Calculated properties

- RhCdRbCl6 [P312, no. 149]: r2SCAN with spin–orbit coupling valence-band spin splitting Δv 0.00 meV, conduction-band spin splitting 2 meV
- GaCuGeS4 [I-4, no. 82]: r2SCAN with spin–orbit coupling valence-band spin splitting Δv 0.00 meV, k-linear spin-splitting coefficient of the valence band 0.07 eV Å, conduction-band spin splitting 0.00 meV
- InSr11P9 [Iba2, no. 45]: r2SCAN with spin–orbit coupling valence-band spin splitting Δv 0.00 meV, conduction-band spin splitting 0.00 meV
- C5H6N4OS [C2/c]: r2SCAN with spin–orbit coupling valence-band spin splitting Δv 0.00 meV, k-linear spin-splitting coefficient of the valence band 0.00 eV Å, conduction-band spin splitting 0.00 meV, spin-splitting parameter α of the conduction band 0.00 eV Å